| compound | space group | theory | molar heat capacity at constant volume at 50 K [J/(mol K)] | molar heat capacity at constant volume at 100 K [J/(mol K)] | molar heat capacity at constant volume at 200 K [J/(mol K)] | molar heat capacity at constant volume at 298 K [J/(mol K)] | molar heat capacity at constant volume at 600 K [J/(mol K)] | molar heat capacity at constant volume at 1000 K [J/(mol K)] |
|---|---|---|---|---|---|---|---|---|
| Mg4P6ON12 | I-43m | DFT (r2SCAN) | 16 | 85 | 225 | 327 | 478 | 534 |
| tetragonal CoFe₈O₁₆Zn₃ | P-4m2 | r²SCAN+U | 56 | 193 | 423 | 540 | 652 | 680 |
| AgPdCrO4 | Imma | r²SCAN+U | 22.4 | 50.4 | 102.2 | 133.0 | 162.4 | 170.1 |
| orthorhombic ClHoO₃Te | Pnma | DFT (r2SCAN) | 37.8 | 73.2 | 106.2 | 122.4 | 140.4 | 146.4 |
| BaPtSbO6 | P312 | DFT (r2SCAN) | 38.7 | 80.1 | 138.6 | 172.8 | 208.8 | 218.7 |
| Cu2CdSnSe2S2 | Fmm2 | DFT (r2SCAN) | 72.8 | 131.2 | 175.2 | 188.0 | 196.8 | 198.4 |
| tetragonal Ag₂MgSe₄Si | I-42m | r²SCAN+rVV10 | 76.8 | 128.8 | 172.0 | 185.6 | 196.0 | 198.4 |
| minrecordite C₂CaO₆Zn | - | DFT (r2SCAN) | 26 | 75 | 128 | 157 | 207 | 230 |
| rhombohedral CrMoO₃ | R-3 | r²SCAN+U | 7.0 | 28.0 | 68.0 | 91.5 | 114.5 | 121.0 |
| monoclinic Se₃Ta | P2₁/m | r²SCAN+rVV10 | 28.4 | 64.8 | 88.4 | 94.4 | 98.4 | 99.2 |
| RuPS | P21/c | DFT (r2SCAN) | 4.2 | 21.6 | 50.1 | 61.8 | 71.1 | 73.5 |
| Pt4SeS3 | P-4m2 | DFT (r2SCAN) | 49.6 | 100.0 | 155.2 | 176.0 | 192.8 | 197.6 |
| chalcostibite CuS₂Sb | Pnma | r²SCAN+rVV10 | 32.0 | 60.0 | 84.8 | 92.4 | 98.0 | 99.2 |
| monoclinic AsBrS | P2₁/c | r²SCAN+rVV10 | 28.5 | 48.0 | 64.2 | 69.6 | 73.5 | 74.4 |
| AgPd2S3 | P-3m1 | DFT (r2SCAN) | 40.8 | 81.6 | 123.0 | 136.2 | 146.4 | 148.2 |
| K2CoF4 | C2/m | r²SCAN+U | 41.3 | 96.6 | 142.8 | 158.2 | 170.1 | 172.9 |
| orthorhombic O₂₀Sn₇Ti₃ | Cmmm | DFT (r2SCAN) | 60 | 198 | 426 | 555 | 687 | 726 |
| tetragonal LiNdO₄Ti | P4/nmm | DFT (r2SCAN) | 16.8 | 50.4 | 105.0 | 133.7 | 161.7 | 169.4 |
| BaMg2Si2O7 | C2/c | DFT (r2SCAN) | 35 | 83 | 157 | 204 | 265 | 286 |
| hexagonal AlLa₃MgS₇ | P6₃ | DFT (r2SCAN) | 67 | 160 | 244 | 271 | 292 | 296 |
| monoclinic Cu₂HgSSiTe₃ | Cm | r²SCAN+rVV10 | 81.6 | 136.0 | 175.2 | 187.2 | 196.0 | 198.4 |
| weberite-type Ho₃O₇Ta | - | DFT (r2SCAN) | 44 | 101 | 177 | 217 | 256 | 267 |
| monoclinic AgCrF₂O₂ | P2₁/m | r²SCAN+U | 28.2 | 61.2 | 102.0 | 121.8 | 141.0 | 146.4 |
| beta-B₄Gd₂O₉ | - | DFT (r2SCAN) | 26 | 74 | 153 | 214 | 309 | 346 |
| triclinic CsMnS₃ | P-1 | r²SCAN+rVV10 | 44.5 | 75.5 | 104.5 | 114.5 | 122.0 | 123.5 |
| rhombohedral Sb₄Te₃ | R-3m | r²SCAN+rVV10 | 101.5 | 149.1 | 167.3 | 171.5 | 173.6 | 174.3 |
| orthorhombic GeI₃Tl | Pnma | r²SCAN+rVV10 | 90.5 | 113.5 | 121.5 | 123.5 | 124.5 | 124.5 |
| ThB4O8 | C2/c | DFT (r2SCAN) | 17 | 47 | 113 | 169 | 261 | 298 |
| orthorhombic MgO₅Te₂ | Pbcn | DFT (r2SCAN) | 30.4 | 72.8 | 127.2 | 156.0 | 185.6 | 194.4 |
| cubic P₂Sr₃ | Ia-3 | r²SCAN+rVV10 | 43.5 | 85.0 | 111.5 | 118.5 | 123.0 | 124.0 |
| cubic Ba₆Mg₂₃ | Fm-3m | DFT (r2SCAN) | 244 | 502 | 655 | 690 | 716 | 719 |
| orthorhombic Bi₂In₃S₇ | Cmc2₁ | r²SCAN+rVV10 | 112 | 200 | 265 | 283 | 295 | 298 |